Simulation summary

Ag1 Ca2 Cu3 Sn4 (space group P-4m2) / r²SCAN / Cu 3d electron count per atom (filled states): 9.8 / normalized first moment of the occupied Cu 3d projected density of states about EF: -3.24 eV / Ag 4d electron count per atom (filled states): 9.8 / normalized first moment of the occupied Ag 4d projected density of states about EF: -5.37 eV / Sn 5s electron count per atom (filled states): 1.6 / normalized first moment of the occupied Sn 5s projected density of states about EF: -7.45 eV
Sr6InSi2 (space group Immm) / r²SCAN / In 5s electron count per atom (filled states): 1.7 / normalized first moment of the occupied In 5s projected density of states about EF: -4.75 eV / In 5p electron count per atom (filled states): 3.4 / normalized first moment of the occupied In 5p projected density of states about EF: -0.66 eV / Si 3p electron count per atom (filled states): 4.0 / normalized first moment of the occupied Si 3p projected density of states about EF: -1.33 eV
Ga1 La2 Ni4 Sb3 (space group P-4m2) / r²SCAN / La 5d electron count per atom (filled states): 2.3 / normalized first moment of the occupied La 5d projected density of states about EF: -2.62 eV / La 4f electron count per atom (filled states): 0.2 / normalized first moment of the occupied La 4f projected density of states about EF: -1.79 eV / Ni 3d electron count per atom (filled states): 8.9 / normalized first moment of the occupied Ni 3d projected density of states about EF: -1.85 eV
Cs2KUTe4 (space group P2/m) / r²SCAN+rVV10 / Cs 5p electron count per atom (filled states): 6.0 / normalized first moment of the occupied Cs 5p projected density of states about the VBM: -8.74 eV / K 3p electron count per atom (filled states): 6.0 / normalized first moment of the occupied K 3p projected density of states about the VBM: -13.31 eV / U 6d electron count per atom (filled states): 2.6 / U 5f electron count per atom (filled states): 2.9
LaPt2Ga (space group Pnma) / r²SCAN / Ga 4s electron count per atom (filled states): 1.2 / normalized first moment of the occupied Ga 4s projected density of states about EF: -7.10 eV / Ga 4p electron count per atom (filled states): 2.2 / normalized first moment of the occupied Ga 4p projected density of states about EF: -3.40 eV
Cl1 F3 Sn2 (space group P213) / r²SCAN / Sn 5s electron count per atom (filled states): 1.8 / normalized first moment of the occupied Sn 5s projected density of states about the VBM: -3.41 eV / Sn 5p electron count per atom (filled states): 0.9 / normalized first moment of the occupied Sn 5p projected density of states about the VBM: -3.14 eV / Cl 3p electron count per atom (filled states): 5.5 / normalized first moment of the occupied Cl 3p projected density of states about the VBM: -1.64 eV
Ba1 In1 Rh1 (space group P21/c) / r²SCAN / In 5p electron count per atom (filled states): 2.2 / normalized first moment of the occupied In 5p projected density of states about EF: -1.91 eV
Ba1 Pd10 Y1 (space group Pmmm) / r²SCAN / Ba 5p electron count per atom (filled states): 6.0 / normalized first moment of the occupied Ba 5p projected density of states about EF: -12.76 eV / Y 4d electron count per atom (filled states): 1.7 / normalized first moment of the occupied Y 4d projected density of states about EF: -2.64 eV / Pd 4d electron count per atom (filled states): 9.3 / normalized first moment of the occupied Pd 4d projected density of states about EF: -2.53 eV
BaLaSe2 (space group P63/mmc) / r²SCAN+rVV10 / Ba 5p electron count per atom (filled states): 6.0 / normalized first moment of the occupied Ba 5p projected density of states about EF: -14.45 eV / La 5d electron count per atom (filled states): 2.1 / La 4f electron count per atom (filled states): 0.2 / normalized first moment of the occupied La 4f projected density of states about EF: -2.86 eV / Se 4p electron count per atom (filled states): 4.9
Cs4Co3F10 (space group P-1) / r²SCAN+U / Cs 5p electron count per atom (filled states): 6.0 / normalized first moment of the occupied Cs 5p projected density of states about the VBM: -6.82 eV / Co 3d electron count per atom (filled states): 7.2 / normalized first moment of the occupied Co 3d projected density of states about the VBM: -2.34 eV / F 2p electron count per atom (filled states): 5.8 / normalized first moment of the occupied F 2p projected density of states about the VBM: -3.52 eV
As4 Cr1 Pd3 Sr2 (space group P-4m2) / r²SCAN / Cr 3d electron count per atom (filled states): 5.0 / normalized first moment of the occupied Cr 3d projected density of states about EF: -1.85 eV / Pd 4d electron count per atom (filled states): 9.3 / normalized first moment of the occupied Pd 4d projected density of states about EF: -3.39 eV / As 4s electron count per atom (filled states): 1.7 / normalized first moment of the occupied As 4s projected density of states about EF: -11.22 eV
YZr2In (space group P4/mmm) / r²SCAN / In 5p electron count per atom (filled states): 2.5 / normalized first moment of the occupied In 5p projected density of states about EF: -2.03 eV
C12H24CdCl6N4O2 (space group P-1) / r²SCAN+rVV10 / C 2p electron count per atom (filled states): 2.8 / normalized first moment of the occupied C 2p projected density of states about the VBM: -5.24 eV / O 2p electron count per atom (filled states): 5.0 / normalized first moment of the occupied O 2p projected density of states about the VBM: -3.91 eV / Cl 3p electron count per atom (filled states): 5.7 / normalized first moment of the occupied Cl 3p projected density of states about the VBM: -0.88 eV
K5LiGe2O7 (space group P21/c) / r²SCAN / K 3p electron count per atom (filled states): 6.0 / normalized first moment of the occupied K 3p projected density of states about the VBM: -11.97 eV / Ge 4s electron count per atom (filled states): 0.5 / normalized first moment of the occupied Ge 4s projected density of states about the VBM: -5.96 eV / Ge 4p electron count per atom (filled states): 1.0 / normalized first moment of the occupied Ge 4p projected density of states about the VBM: -2.96 eV
C13H9AgN4O3 (space group Cc) / r²SCAN+rVV10 / N 2p electron count per atom (filled states): 3.0 / normalized first moment of the occupied N 2p projected density of states about the VBM: -5.37 eV / H 1s electron count per atom (filled states): 0.7 / normalized first moment of the occupied H 1s projected density of states about the VBM: -6.19 eV
Au1 Co1 Zr1 (space group Cmcm) / r²SCAN / Zr 4d electron count per atom (filled states): 3.1 / normalized first moment of the occupied Zr 4d projected density of states about EF: -2.57 eV / Co 3d electron count per atom (filled states): 7.8 / normalized first moment of the occupied Co 3d projected density of states about EF: -2.28 eV / Au 5d electron count per atom (filled states): 9.6 / normalized first moment of the occupied Au 5d projected density of states about EF: -4.96 eV
Cs2Ag2NpSe4 (space group C2/m) / r²SCAN+rVV10 / Cs 5p electron count per atom (filled states): 6.0 / normalized first moment of the occupied Cs 5p projected density of states about the VBM: -8.69 eV / Ag 4d electron count per atom (filled states): 9.8 / normalized first moment of the occupied Ag 4d projected density of states about the VBM: -3.74 eV / Np 6d electron count per atom (filled states): 2.3 / Np 5f electron count per atom (filled states): 4.0
LiMg14MnO16 (space group Pmmm) / r²SCAN+U / Mn 3d electron count per atom (filled states): 5.0 / normalized first moment of the occupied Mn 3d projected density of states about the VBM: -4.45 eV / O 2p electron count per atom (filled states): 5.5 / normalized first moment of the occupied O 2p projected density of states about the VBM: -3.55 eV
Br8 Li2 Pb3 (space group C2/m) / r²SCAN+rVV10 / Pb 6s electron count per atom (filled states): 2.0 / normalized first moment of the occupied Pb 6s projected density of states about the VBM: -6.43 eV / Pb 6p electron count per atom (filled states): 1.4 / Br 4p electron count per atom (filled states): 5.5 / normalized first moment of the occupied Br 4p projected density of states about the VBM: -1.70 eV
Ag7Au5 (space group C2/m) / r²SCAN / Ag 4d electron count per atom (filled states): 9.9 / normalized first moment of the occupied Ag 4d projected density of states about EF: -4.66 eV / Au 5d electron count per atom (filled states): 9.8 / normalized first moment of the occupied Au 5d projected density of states about EF: -4.29 eV
In3 Sc2 Zn3 (space group Pm) / r²SCAN / In 5p electron count per atom (filled states): 2.7 / normalized first moment of the occupied In 5p projected density of states about EF: -3.28 eV
Fe1 Li1 O4 Si1 (space group Pc) / r²SCAN+U / Fe 3d electron count per atom (filled states): 5.7 / normalized first moment of the occupied Fe 3d projected density of states about the VBM: -5.06 eV / Si 3p electron count per atom (filled states): 0.9 / normalized first moment of the occupied Si 3p projected density of states about the VBM: -3.87 eV / O 2p electron count per atom (filled states): 5.2 / normalized first moment of the occupied O 2p projected density of states about the VBM: -2.34 eV
Mn2 Nb1 O12 V3 (space group Pm) / r²SCAN+U / Mn 3d electron count per atom (filled states): 5.1 / normalized first moment of the occupied Mn 3d projected density of states about the VBM: -2.86 eV / Nb 4d electron count per atom (filled states): 2.6 / normalized first moment of the occupied Nb 4d projected density of states about the VBM: -4.99 eV / V 3d electron count per atom (filled states): 2.9 / normalized first moment of the occupied V 3d projected density of states about the VBM: -4.77 eV
B1 C9 F5 K1 N3 (space group P21/c) / r²SCAN / K 3p electron count per atom (filled states): 6.0 / normalized first moment of the occupied K 3p projected density of states about the VBM: -11.62 eV / B 2p electron count per atom (filled states): 2.2 / normalized first moment of the occupied B 2p projected density of states about the VBM: -5.68 eV / C 2p electron count per atom (filled states): 2.4 / normalized first moment of the occupied C 2p projected density of states about the VBM: -4.92 eV